Calculated properties

Sr3Al2Bi4 (space group C2/c), (10-1) surface, ending in AlBi over Sr, from the bulk band edges by r2SCAN+rVV10 => VBM depth below vacuum 3.6 eV
triclinic ScTi9N9 (space group No. 2) by r2SCAN, for the best-conducting or the mean polarisation (remark: above a zero of ε1 at 3.19 eV that is too damped to count) => energy ħω_pl of the lowest plasma resonance (highest-conductivity or mean polarisation) 13.48 eV